First-principles data

CuTiRuO6 (P42nm, #102)
functional: r2SCAN
total spin moment: 1.00 μB/formula unit

LiVSe2 (P63/mmc, #194)
functional: r2SCAN
total spin moment: 0.00 μB/formula unit

FeCo3S4 (I-42m, #121)
functional: LDA
total spin moment: 0.00 μB/formula unit

Tl3TaSe4 (I-43m, #217)
functional: r²SCAN+rVV10
total spin moment: 0.00 μB/formula unit

LaYNi2Te5 (C2, #5)
functional: r²SCAN+rVV10
total spin moment: 0.00 μB/formula unit

YbIrSi (Pnma, #62)
functional: r2SCAN
total spin moment: 0.00 μB/formula unit

CsNiI3 (P63/mmc, #194)
functional: HSEsol
remark: not the ground state
total spin moment: 2.0 μB/formula unit

LaFeNi4 (P-6m2, #187)
functional: PBEsol
total spin moment: 3.81 μB/formula unit

YRe2SiC (Cmcm)
functional: r2SCAN
total spin moment: 0.00 μB/formula unit

La2Ce3PuN6 (C2/m, #12)
functional: r2SCAN
total spin moment: 0.00 μB/formula unit

Nb2MnCo3 (P63/mmc)
functional: rSCAN
remark: other calculations of this phase find no net moment
total spin moment: 2.48 μB/formula unit

ScSe2 (P-3m1, #164)
functional: r²SCAN+rVV10
total spin moment: 0.00 μB/formula unit

tetragonal LiErO2
functional: r2SCAN
remark: 4f moments left out
total spin moment: 0.00 μB/formula unit

FeGaTeO6 (P-31c, #163)
functional: HSE06
total spin moment: 0.00 μB/formula unit

RuCo2Cu (Imm2)
functional: LDA
remark: another spin order may be lower
total spin moment: 2.63 μB/formula unit

CrB-type LaGa
functional: r2SCAN
total spin moment: 0.09 μB/formula unit

Ba7ZnBi2O2 (I4/mmm, #139)
functional: r²SCAN+rVV10
total spin moment: 2.01 μB/formula unit

Zr2Mn3Ni (R-3m, #166)
functional: r2SCAN
total spin moment: 7.37 μB/formula unit

TaCo2Ni (P4/mmm, #123)
functional: WC
total spin moment: 0.75 μB/formula unit

AuMnS2 (R-3m, #166)
functional: r2SCAN
remark: doubtful: it relaxed to a cell whose proportions differ from the given one's by over 8%
total spin moment: 4.0 μB/formula unit

Ba2NiSeO6 (R-3m, #166)
functional: r²SCAN+U
total spin moment: 0.00 μB/formula unit

VPtS2Se2 (P3m1, #156)
functional: rev-vdW-DF2
remark: another spin order may be lower
total spin moment: 1.13 μB/formula unit

SrZrNi2As2 (P-3m1, #164)
functional: r²SCAN+rVV10
total spin moment: 0.00 μB/formula unit

Ba7B38O6 (R-3)
functional: r2SCAN
total spin moment: 0.00 μB/formula unit